Computed values

formula; symmetry; case; functional; bulk modulus [GPa]; measured
FeCrO3; #12; -; r²SCAN+U; 166; -
ErCuAl; #189; -; r²SCAN; 93; -
Ba2AgZn; P4/mmm; -; r²SCAN; 24; -
TiV4Al5; #123; -; r²SCAN; 115; -
Nb6O; #136; -; r²SCAN; 196; -
AgSbTe; #12; -; r²SCAN+rVV10; 52; -
Ba3Hf2TiO9; #164; -; r²SCAN; 174; -
CoNi3Cu4; #115; -; PET-OMat-S (machine-learned potential); 174; -
HfZrTiAlN; #51; (2+2) SL; PET-OMat-S (machine-learned potential); 134; -
Ba2InSbS5; Pnma; -; r²SCAN+rVV10; 33; -
Y3Mg3Ir2Pd; #189; -; r²SCAN; 91; -
Hf3B4; Immm; -; r²SCAN; 223; -
HfMnPt2; #139; -; GGA-PBEsol; 201; -
LiSr3RuO6; #167; -; r²SCAN; 106; -
YRh3Si2; #74; -; r²SCAN; 188; -
Zn(NH2)F; #25; -; r²SCAN+rVV10; 48; -
La2MgCo2; #65; -; r²SCAN; 44; -
Ca3PbSe4; #166; -; r²SCAN; 52; -
Ca2PtO4; #55; -; r²SCAN; 132; -
Hf2C; Fd-3m; -; r²SCAN; 153; -
B4C; Cm; -; PET-MAD, Reuss's bound at 300 K, on a structure that the potential relaxed and DFT didn't; 214; B4C (R-3m): bulk modulus = 235 GPa (ambient, ultrasonic)
Mg2CdS2Se; Cmc21; -; PET-OMat-S (machine-learned potential); 51; -
In3SbTe2; Immm; -; r²SCAN+rVV10; 53; -
Y2Cu2S3; R-3m; -; r²SCAN; 99; -